First-principles data

BiNi2TiO6 (bismuth nickel titanium oxide) (space group P212121, no. 19) by r²SCAN+U+rVV10 (remark: the magnetic order is undecided) -> largest atomic magnetic moment 1.67 μB, magnetization 0.21 T, lowest energy among non-FM spin configurations, referenced to FM 0.0 meV per magnetic atom